Computed values

* CsBaPTe₄ (P2₁/m, No. 11): r²SCAN+rVV10 number of 5p electrons per cesium atom in filled states 6.0, occupied Cs 5p band centre relative to the VBM -8.57 eV, number of 5p electrons per barium atom in filled states 6.0, occupied Ba 5p band centre relative to the VBM -13.09 eV, number of 3p electrons per phosphorus atom in filled states 3.2, occupied P 3p band centre relative to the VBM -5.63 eV